Cu2WS4 [P-42m] / r2SCAN+rVV10 / E_f: -0.5 eV per atom
Ta3Ru2Ti [P4/mmm] / DFT (PBEsol) / crystallographic density Dx: 13.84 g/cm3 / mean nearest-neighbour (NN) spacing: 2.731 Å / cell length a: 3.139 Å / length of lattice vector c: 9.660 Å / mean distance d_avg of the 12 nearest atoms from the Ti site: 2.894 Å
YPd2Zn3 [P6/mmm] / r2SCAN meta-GGA / net magnetization: 0.0 μB/atom
ordered NiGe0.5Si0.5 [P2_1], (001) biaxial strain, ε = -2% / PET-OMat-S (machine-learned potential) / energy difference ΔE with respect to the unstrained lattice: 2.725 meV/atom / average in-plane stress (tensile positive): -1.479 GPa